Calculated properties

formula & symmetry & functional & ε′(633 nm) & imaginary permittivity ε″ at 633 nm \\
\hline
Sr2PdZn2 & Amm2 & r2SCAN & -9.6 & 9.6 \\